Simulation summary

| Compound | Symmetry | Theory | Remark | Result |
|---|---|---|---|---|
| ScTaCoZn | #99 | r²SCAN | doubtful: the cells may be in different spin or electronic states, so their differences needn't come from the stated change | unit cell volume 63.37 Å³; number of atoms in the cell 4 |
| SrWO4 | #13 | GGA-PBEsol | - | unit cell volume (Z = 2) 165.0 Å³; volume per atom 13.75 Å³ |
| ScPd2In7 | #139 | r²SCAN | - | unit cell volume (Z = 2) 441.6 Å³ |
| CoCuSn2 | #164 | MACE-MPA-0 (machine-learned potential) | - | unit cell volume (Z = 1) 71.99 Å³ |
| Cs2ZnPbCl6 | #225 | r²SCAN | - | unit cell volume (40 atoms) 1200 Å³; volume per atom 30.00 Å³ |
| AlBP2 | #156 | r²SCAN | - | unit cell volume (4 atoms) 64.03 Å³; volume per atom 16.01 Å³ |
| Au2CdSnS4 | I-42m | r²SCAN | - | unit cell volume 386.3 Å³; number of formula units Z 2 |
| (ClO2F)2·HF | #1 | r²SCAN+rVV10 | - | unit cell volume 143.1 Å³; number of formula units Z 1; volume per atom 14.31 Å³ |
| MgZn3SSe3 | #156 | LDA | - | unit cell volume 174.1 Å³; number of atoms in the cell 8 |
| Hf4MoSi3 | #140 | SevenNet-0 (machine-learned potential) | - | unit cell volume 553.4 Å³; number of formula units Z 4 |
| Sc6Rh16Si7 | #225 | r²SCAN | - | unit cell volume 1702 Å³; number of formula units Z 4 |
| Ba2InP2 | #36 | SevenNet-0 (machine-learned potential) | doubtful: it relaxed to a cell whose proportions differ from the given one's by over 8% | unit cell volume 643.6 Å³; number of atoms in the cell 20; volume per atom 32.18 Å³ |